First-principles data

Compound & Space group & Functional & Remark & Result \\
\hline
ScAgCuAl & F-43m & GGA-PBEsol & - & unit-cell volume 254.2 Å³; number of formula units Z 4 \\
Ag2MnTeO6 & P6_322 & r2SCAN+U+rVV10 & - & cell volume (20 atoms) 250.2 Å³; volume per atom 12.51 Å³ \\
SnGe3 & R3m & LDA & - & unit cell volume (hexagonal axes) 295.0 Å³; number of formula units Z 3; volume per atom 24.58 Å³ \\
Zn2BeMnTe4 & I-42m & r2SCAN+rVV10 & - & unit cell volume (16 atoms) 436.5 Å³ \\
K2H4FeS2O10 & P-1 & MACE-MPA-0 (machine-learned potential) & - & unit cell volume (Z = 1) 238.5 Å³; volume per atom 12.55 Å³ \\
Ti4CoIr & C2/m & r²SCAN & - & cell volume (Z = 2) 179.2 Å³ \\
MgZn2MnTe4 & I-42m & r2SCAN+rVV10 & - & unit cell volume 483.0 Å³; number of atoms in the cell 16; volume per atom 30.19 Å³ \\
RaSr3Zr4O12 & I4mm & r2SCAN+rVV10 & - & unit cell volume 572.4 Å³; number of formula units Z 2; volume per atom 14.31 Å³ \\
MgZn2S3 & I-4m2 & PET-OMAD-S (machine-learned potential) & - & unit-cell volume 243.4 Å³; number of formula units Z 2 \\
Ni5O8 & C2/m & r²SCAN & not the ground state & volume of the unit cell 242.5 Å³; number of atoms in the cell 26; volume per atom 9.327 Å³ \\
ZrC & P6_3mc & MACE-MPA-0 (machine-learned potential) & - & cell volume V 122.6 Å³; number of atoms in the cell 8; volume per atom 15.33 Å³ \\
K2VCl6 & Immm & r2SCAN+U+rVV10 & - & unit cell volume (Z = 2) 446.0 Å³ \\
Mg3Ta2NbN6 & C2/m & GGA-PBEsol & - & unit-cell volume 247.0 Å³; number of formula units Z 2; volume per atom 10.29 Å³ \\
BeCdGeSO3 & P1 & HSE & - & volume of the unit cell 100.3 Å³; number of atoms in the cell 7 \\
ScCl3 & R-3 & revPBE+D3 & - & unit cell volume (hexagonal axes) 603.8 Å³; number of atoms in the cell 24 \\
AgCuAl2 & P2/m & GGA-PBE & - & unit cell volume (Z = 1) 61.58 Å³ \\
C54 NbSi2 & Fddd & r²SCAN & - & unit cell volume 352.0 Å³; number of formula units Z 8; volume per atom 14.67 Å³ \\
Zr2PSe2 & P6_3mc & vdW-DF-cx & - & unit cell volume (Z = 2) 219.4 Å³ \\
Ru3Ir & Pmm2 & MACE-MPA-0 (machine-learned potential) & - & cell volume 55.97 Å³; number of formula units Z 1 \\
Fe3Ni2 & I4/mmm & EAM (force field) & - & unit cell volume (Z = 2) 114.2 Å³ \\
Li2TaNbO6 & C2 & MACE-MPA-0 (machine-learned potential) & - & volume of the conventional unit cell 252.9 Å³; number of formula units Z 2 \\
corundum-type Tm2S3 & - & r²SCAN & - & conventional cell volume (hexagonal axes) 724.2 Å³; number of atoms in the cell 30 \\
Ti2VGa & Cmcm & GGA-PBEsol & - & conventional cell volume 237.6 Å³; number of atoms in the cell 16 \\
Sc3PtNi2 & P4/mmm & HSE & - & unit-cell volume 98.39 Å³; number of atoms in the cell 6 \\